Calculated properties

Within r2SCAN, AlRuCoTi in F$\bar{4}$3m, cubic is found to have a volume of the conventional unit cell of 207.2 Å³, a number of atoms in the cell of 16 and a volume per atom of 12.95 Å³.

Within PBE, Co in Fm-3m is found to have a unit cell volume of 43.53 Å³ and a number of atoms in the cell of 4.